Simulation summary

PdPt9Zn2 (space group P4/mmm) by DFT-r2SCAN → unscreened plasma energy of free electrons 4.71 eV, least unscreened plasma energy over polarisations 4.36 eV, plasmonic quality −ε1/ε2 at 633 nm 0.84, sunlight absorbed by an opaque piece 26 %, daylight through a 10 nm film 20 %, width of hyperbolic range 0.00 eV
CsCl-type MgAu by DFT-r2SCAN → unscreened plasma energy of free electrons 9.00 eV, lowest plasmon 7.65 eV, plasmonic quality −ε1/ε2 at 633 nm 2.3, sunlight absorbed by an opaque piece 14 %, daylight through a 10 nm film 23 %, mean interband ε2 from 800 to 2500 nm 20
monoclinic Ba3Pd4Zn2 (space group C2/m) by DFT-r2SCAN → unscreened plasma energy of free electrons 3.08 eV, least unscreened plasma energy over polarisations 1.97 eV, lowest plasmon 6.13 eV, plasmonic quality −ε1/ε2 at 633 nm 0.08, sunlight absorbed by an opaque piece 49 %, daylight through a 10 nm film 38 %
CrNi7 (space group P4/mmm) by DFT-r2SCAN → unscreened plasma energy of free electrons 4.67 eV, least unscreened plasma energy over polarisations 4.59 eV, plasmonic quality −ε1/ε2 at 633 nm 0.52, sunlight absorbed by an opaque piece 29 %, daylight through a 10 nm film 14 %, mean interband ε2 from 800 to 2500 nm 53
orthorhombic ZrAgZn10 (space group Pmmm) by DFT-r2SCAN → unscreened plasma energy of free electrons 4.25 eV, least unscreened plasma energy over polarisations 3.69 eV, lowest plasmon 12.19 eV, sunlight absorbed by an opaque piece 40 %, daylight through a 10 nm film 15 %, width of hyperbolic range 0.00 eV
hexagonal MgRh2 (space group P63/mmc) by DFT-r2SCAN → unscreened plasma energy of free electrons 4.89 eV, least unscreened plasma energy over polarisations 3.36 eV, lowest plasmon 9.45 eV, plasmonic quality −ε1/ε2 at 633 nm 0.27, sunlight absorbed by an opaque piece 34 %, daylight through a 10 nm film 20 %
tetragonal YPt2Ag (space group I4/mmm) by DFT-r2SCAN → unscreened plasma energy of free electrons 4.95 eV, lowest plasmon 12.19 eV, interband onset 0.47 eV, sunlight absorbed by an opaque piece 44 %, daylight through a 10 nm film 18 %, width of hyperbolic range 0.00 eV
tetragonal Pd4AuHgAs (space group P4/mmm) by DFT-r2SCAN → unscreened plasma energy of free electrons 4.24 eV, least unscreened plasma energy over polarisations 4.07 eV, plasmonic quality −ε1/ε2 at 633 nm 0.29, sunlight absorbed by an opaque piece 39 %, daylight through a 10 nm film 24 %, width of hyperbolic range 0.00 eV
monoclinic La3Au8Al3 (space group C2/m) by DFT-r2SCAN → unscreened plasma energy of free electrons 3.46 eV, least unscreened plasma energy over polarisations 2.76 eV, lowest plasmon 12.02 eV, plasmonic quality −ε1/ε2 at 633 nm 0.30, sunlight absorbed by an opaque piece 38 %, daylight through a 10 nm film 30 %
monoclinic YAu3Al3 (space group P21/m) by DFT-r2SCAN → unscreened plasma energy of free electrons 4.34 eV, least unscreened plasma energy over polarisations 3.05 eV, lowest plasmon 13.65 eV, sunlight absorbed by an opaque piece 39 %, daylight through a 10 nm film 26 %, width of hyperbolic range 0.00 eV
tetragonal Tb2InGe2 (space group P4/mbm) by DFT-r2SCAN → unscreened plasma energy of free electrons 3.60 eV, least unscreened plasma energy over polarisations 3.40 eV, lowest plasmon 14.66 eV, sunlight absorbed by an opaque piece 45 %, daylight through a 10 nm film 21 %, width of hyperbolic range 0.00 eV
rhombohedral Ti3TaCo4 (space group R-3m) by DFT-r2SCAN → unscreened plasma energy of free electrons 3.91 eV, lowest plasmon 16.38 eV, sunlight absorbed by an opaque piece 48 %, daylight through a 10 nm film 22 %, width of hyperbolic range 0.00 eV, mean interband ε2 from 800 to 2500 nm 21
rhombohedral TiMo6 (space group R-3m) by DFT-r2SCAN → unscreened plasma energy of free electrons 6.18 eV, least unscreened plasma energy over polarisations 5.77 eV, lowest plasmon 11.17 eV, plasmonic quality −ε1/ε2 at 633 nm 0.12, sunlight absorbed by an opaque piece 33 %, daylight through a 10 nm film 14 %
orthorhombic LaMg5Ni2 (space group Immm) by DFT-r2SCAN → unscreened plasma energy of free electrons 4.68 eV, least unscreened plasma energy over polarisations 4.22 eV, lowest plasmon 11.68 eV, plasmonic quality −ε1/ε2 at 633 nm 0.49, sunlight absorbed by an opaque piece 29 %, daylight through a 10 nm film 24 %
tetragonal LaZrIr2Al (space group I-4m2) by DFT-r2SCAN → unscreened plasma energy of free electrons 3.57 eV, least unscreened plasma energy over polarisations 2.88 eV, lowest plasmon 14.12 eV, sunlight absorbed by an opaque piece 45 %, daylight through a 10 nm film 23 %, width of hyperbolic range 0.00 eV
tetragonal Ca5Mg4Rh4 (space group I4/m) by DFT-r2SCAN → unscreened plasma energy of free electrons 3.03 eV, least unscreened plasma energy over polarisations 2.89 eV, lowest plasmon 6.43 eV, plasmonic quality −ε1/ε2 at 633 nm 0.37, sunlight absorbed by an opaque piece 38 %, daylight through a 10 nm film 29 %
Pt2AuB2 (space group I4/mmm) by DFT-r2SCAN → unscreened plasma energy of free electrons 6.03 eV, least unscreened plasma energy over polarisations 4.05 eV, lowest plasmon 11.14 eV, sunlight absorbed by an opaque piece 47 %, daylight through a 10 nm film 27 %, width of hyperbolic range 0.33 eV
tetragonal Ta2NbAl2 (space group P4/mbm) by DFT-r2SCAN → unscreened plasma energy of free electrons 3.69 eV, least unscreened plasma energy over polarisations 2.94 eV, lowest plasmon 19.33 eV, sunlight absorbed by an opaque piece 46 %, daylight through a 10 nm film 23 %, width of hyperbolic range 0.00 eV
Y6C2SeS3 (space group C2/m) by DFT-r2SCAN → unscreened plasma energy of free electrons 3.39 eV, least unscreened plasma energy over polarisations 2.89 eV, lowest plasmon 1.54 eV, width of clear window above plasmon 0.00 eV, sunlight absorbed by an opaque piece 65 %, daylight through a 10 nm film 61 %
HfPt5P (space group P4/mmm) by DFT-r2SCAN → unscreened plasma energy of free electrons 3.29 eV, least unscreened plasma energy over polarisations 3.03 eV, lowest plasmon 17.02 eV, sunlight absorbed by an opaque piece 46 %, daylight through a 10 nm film 17 %, width of hyperbolic range 0.00 eV
tetragonal SrNb4O6 (space group P4/mmm) by DFT-r2SCAN → unscreened plasma energy of free electrons 3.06 eV, least unscreened plasma energy over polarisations 0.62 eV, lowest plasmon 13.32 eV, sunlight absorbed by an opaque piece 55 %, daylight through a 10 nm film 40 %, width of hyperbolic range 0.10 eV
cubic YMgZn4 (space group F-43m) by DFT-r2SCAN → unscreened plasma energy of free electrons 5.21 eV, lowest plasmon 11.84 eV, plasmonic quality −ε1/ε2 at 633 nm 0.75, sunlight absorbed by an opaque piece 28 %, daylight through a 10 nm film 16 %, mean interband ε2 from 800 to 2500 nm 47
hexagonal La2Ni12P7 (space group P-6) by DFT-r2SCAN → unscreened plasma energy of free electrons 2.07 eV, least unscreened plasma energy over polarisations 1.38 eV, lowest plasmon 18.06 eV, plasmonic quality −ε1/ε2 at 633 nm 0.07, sunlight absorbed by an opaque piece 46 %, daylight through a 10 nm film 35 %
tetragonal Sr2Pt4Al3Ge (space group P-4m2) by DFT-r2SCAN → unscreened plasma energy of free electrons 4.66 eV, least unscreened plasma energy over polarisations 2.96 eV, lowest plasmon 12.46 eV, plasmonic quality −ε1/ε2 at 633 nm 0.53, sunlight absorbed by an opaque piece 33 %, daylight through a 10 nm film 30 %
tetragonal Zr2Si (space group I4/mmm) by DFT-r2SCAN → unscreened plasma energy of free electrons 4.29 eV, least unscreened plasma energy over polarisations 3.62 eV, lowest plasmon 16.75 eV, plasmonic quality −ε1/ε2 at 633 nm 0.00, sunlight absorbed by an opaque piece 42 %, daylight through a 10 nm film 22 %
orthorhombic Ta4Mn3Ru (space group Pmmm) by DFT-r2SCAN → unscreened plasma energy of free electrons 4.16 eV, least unscreened plasma energy over polarisations 3.46 eV, lowest plasmon 22.31 eV, sunlight absorbed by an opaque piece 45 %, daylight through a 10 nm film 12 %, width of hyperbolic range 0.00 eV
BiCr2GeO8 (space group Cmmm) by r²SCAN+U → unscreened plasma energy of free electrons 1.17 eV, least unscreened plasma energy over polarisations 0.64 eV, lowest plasmon 0.68 eV, width of clear window above plasmon 1.13 eV, sunlight absorbed by an opaque piece 81 %, daylight through a 10 nm film 77 %
rhombohedral Pr3Pt4 (space group R-3) by DFT-r2SCAN → unscreened plasma energy of free electrons 2.60 eV, least unscreened plasma energy over polarisations 2.24 eV, lowest plasmon 11.76 eV, sunlight absorbed by an opaque piece 45 %, daylight through a 10 nm film 24 %, width of hyperbolic range 0.00 eV
tetragonal Y5Ru4Rh (space group P4/mmm) by DFT-r2SCAN → unscreened plasma energy of free electrons 5.94 eV, least unscreened plasma energy over polarisations 5.30 eV, lowest plasmon 11.56 eV, plasmonic quality −ε1/ε2 at 633 nm 0.17, sunlight absorbed by an opaque piece 40 %, daylight through a 10 nm film 40 %
rhombohedral CaLa2Pt9 (space group R-3m) by DFT-r2SCAN → unscreened plasma energy of free electrons 3.19 eV, least unscreened plasma energy over polarisations 2.36 eV, plasmonic quality −ε1/ε2 at 633 nm 0.22, sunlight absorbed by an opaque piece 40 %, daylight through a 10 nm film 24 %, width of hyperbolic range 0.00 eV
Hg (space group Im-3m) by DFT-r2SCAN → unscreened plasma energy of free electrons 4.98 eV, lowest plasmon 1.07 eV, interband onset 1.34 eV, width of clear window above plasmon 0.27 eV, sunlight absorbed by an opaque piece 44 %, daylight through a 10 nm film 14 %
tetragonal Sr2Au3Ga4Ge (space group P-4m2) by DFT-r2SCAN → unscreened plasma energy of free electrons 4.74 eV, least unscreened plasma energy over polarisations 2.94 eV, lowest plasmon 12.53 eV, plasmonic quality −ε1/ε2 at 633 nm 0.65, sunlight absorbed by an opaque piece 33 %, daylight through a 10 nm film 30 %